{"compound": "Cs₂K₂CdAsP", "space_group": "No. 166", "system": "0% unlike-species pairs, R3̄m ordering", "method": "MS1", "remark": "doubtful: it includes the strain energy of another functional's geometry", "formation energy [eV/atom]": -0.4}
{"compound": "La5Rh2Au5", "space_group": "C2/m", "method": "r2SCAN", "formation energy [eV/atom]": -0.8}
{"compound": "IrAuIn₂", "space_group": "No. 225", "method": "TPSS", "formation energy [eV/atom]": 0.0}
{"compound": "C₃H₅Sb₃O₈", "space_group": "No. 36", "method": "LDA", "remark": "doubtful: it includes the strain energy of another functional's geometry", "formation energy [eV/atom]": -0.8}